DFT results

With r²SCAN, we obtain for Sc12Cu5Sn (Immm) a mean Sc Bader volume of 15.8 Å^3, a mean Cu Bader volume of 27.5 Å^3 and a mean Sn Bader volume of 43.1 Å^3. Calculations on tetragonal Zr3CuAuIn (P4/mmm, #123) (1 + 1 superlattice) with PET-MAD-S 1.6 (machine-learned potential) yield a formation energy from the elements of -0.3 eV/atom. Calculations on CsYbI3 (Pnma) with r2SCAN+rVV10 yield a calculated electronic band gap of 1.3 eV. With r²SCAN, we obtain for alpha-UB2C an imaginary part of the interband dielectric function at 3 eV of 12 and an imaginary part of the interband dielectric function at 5 eV of 8.3. Calculations on cubic HfNiIrGa (F-43m, #216) with r²SCAN yield a calculated electronic band gap of 0.0 eV. Calculations on trigonal ScTi3Sn2N2 (P3m1, #156) with r²SCAN yield a Sc 3d partial density of states at the Fermi level per eV per Sc atom of 0.54, a Ti 3d partial density of states at the Fermi level per eV per Ti atom of 1.06, a Sn 5s partial density of states at the Fermi level per eV per Sn atom of 0.042, a Sn 5p partial density of states at the Fermi level per eV per Sn atom of 0.26 and a N 2p partial density of states at the Fermi level per eV per N atom of 0.065. With r²SCAN, we obtain for monoclinic LaTiTaO6 (C2, #5) a mean La Bader volume of 18.5 Å^3, a mean Ti Bader volume of 6.9 Å^3, a mean Ta Bader volume of 9.1 Å^3 and a mean O Bader volume of 14.1 Å^3. With r2SCAN shifted to the HSE06 gap, we obtain for MgSc2HfS6 (R3) a zero-frequency electronic refractive index of 2.60, an ε∞ of 6.75, a 589 nm refractive index of 2.83, a long-wavelength birefringence of 0.013, a birefringence at 589 nm of 0.035 and an Abbe coefficient of 7.8.